Calculated properties

Ni5Rh5Ir2 (C2/m) by r2SCAN → saturation magnetisation μ_0M_s 0.44 T, spin polarization ratio at the Fermi level 0.0 %
Hf2NiSb (P21/m) by r2SCAN → saturation magnetisation μ_0M_s 0.038 T, spin polarization ratio at the Fermi level 17 %
NaAlF5 (C2/c) by r2SCAN → saturation magnetisation μ_0M_s 0.13 T
Nb2CrSi2 (P4/mbm) by r2SCAN → saturation magnetisation μ_0M_s 0.37 T, spin polarization ratio at the Fermi level 61 %
Pa2H2SeS2 (R-3m) by r²SCAN+rVV10 → saturation magnetisation μ_0M_s 0.18 T, spin polarization ratio at the Fermi level 100 %
VFe6Ge (P4/mmm) by r2SCAN → saturation magnetisation μ_0M_s 1.54 T, spin polarization ratio at the Fermi level -54 %
FeCo5 (P-1) by r2SCAN → saturation magnetisation μ_0M_s 2.17 T, spin polarization ratio at the Fermi level -68 %
Fr2CoCrS4 (Fddd) by r²SCAN+rVV10 → saturation magnetisation μ_0M_s 0.049 T
Cu3GeO4 (Pmn21) by r2SCAN → saturation magnetisation μ_0M_s 0.13 T, spin polarization ratio at the Fermi level -100 %
Mn2Nb3VO12 (Pc) by r²SCAN+U → saturation magnetisation μ_0M_s 0.28 T
Mn3Ga (Fm-3m) by r2SCAN → saturation magnetisation μ_0M_s 0.76 T, spin polarization ratio at the Fermi level -2 %; vs expt.: Mn3Ga (cubic D0_3, Fm-3m): saturation magnetisation = 0.113 T (film, 300 K, on V-buffered MgO, possible atomic disorder)
La5V2O12 (C2) by r²SCAN+U → saturation magnetisation μ_0M_s 0.041 T
TiV3(PO4)6 (R3) by r²SCAN+U → saturation magnetisation μ_0M_s 0.027 T
MnPt4 (C2/m) by r2SCAN → saturation magnetisation μ_0M_s 0.38 T, magnitude of the spin polarization at the Fermi level 9 %, min(E_non-FM) − EFM -34 meV per magnetic atom
Ta4Nb3Fe (P4/mmm) by r2SCAN → saturation magnetisation μ_0M_s 0.068 T, spin polarization ratio at the Fermi level -1 %
Sc6RuSb2 (P-62m) by r2SCAN → saturation magnetisation μ_0M_s 0.034 T, spin polarization ratio at the Fermi level 25 %